With DFT (PBEsol), we obtain for ThCoGa4 (space group Cmcm, #63) a volume of the unit cell (Z = 4) of 414.3 Å³ and a volume per atom of 17.26 Å³.